tetragonal NiPtW [#107] | DFT (PBEsol) | phonon-limited resistivity at 300 K 14.9 μΩ cm
epsilon-titanium monoxide | r2SCAN meta-GGA | phonon-limited resistivity at 300 K 25.0 μΩ cm; vs observed: TiO (phase not stated): resistivity 300 μΩ cm (approximate value, composition within wide homogeneity range)